First-principles data

DFT-PBEsol gives Al4 As1 Bi3 (#115) a min. optical phonon freq. at Γ (imag. as negative) of 33.09 1/cm.
DFT-PBEsol predicts that Au1 In1 Pd1 Sb1 (#156) has a min. optical phonon freq. at Γ (imag. as negative) of 74.90 1/cm, a 300 K lattice-scattering resistivity in the basal plane of 12.87 μΩ-cm, a phonon-induced electrical resistivity in the c direction at room temperature of 22.63 μΩ-cm, an electron-phonon mass enhancement parameter λ of 0.433 and an electron mean free path (EMFP) at room temperature of 8.986 nm.
MEAM (force field) predicts that Co6 Fe1 (#166) has a min. optical phonon freq. at Γ (imag. as negative) of 65.94 1/cm.
PET-MAD-S 1.6 (machine-learned potential) gives TaHfC2 (P4/mmm) a min. optical phonon freq. at Γ (imag. as negative) of 125.8 1/cm.
DFT (LDA) predicts that Hg2 Na1 (#227) has a min. optical phonon freq. at Γ (imag. as negative) of 28.57 1/cm.
DFT-PBEsol predicts that Cd1 O6 Sb2 (#162) has a min. optical phonon freq. at Γ (imag. as negative) of 111.9 1/cm, a mean κ_lat (T = 300 K) of 8.197 W/(m K), a lattice thermal conductivity perpendicular to the c axis at room temperature of 9.856 W/(m K), a c-axis component of the lattice thermal conductivity tensor at room temperature of 4.879 W/(m K) and a mean phonon thermal conductivity κ_ph at room temperature, excluding phonon-isotope scattering of 8.282 W/(m K).
DFT-r2SCAN predicts that W2Ta (P-3m1) has a min. optical phonon freq. at Γ (imag. as negative) of 152.9 1/cm, a 300 K lattice-scattering resistivity in the basal plane of 4.332 μΩ-cm, a phonon-induced electrical resistivity in the c direction at room temperature of 4.380 μΩ-cm, an electron-phonon mass enhancement parameter λ of 0.191 and an electron mean free path (EMFP) at room temperature of 22.39 nm.
DFT-PBEsol predicts that Ag1 Al1 Pt1 Ru1 (#216) has a min. optical phonon freq. at Γ (imag. as negative) of 137.3 1/cm, an electron-phonon mass enhancement parameter λ of 0.423 and an electron mean free path (EMFP) at room temperature of 3.968 nm.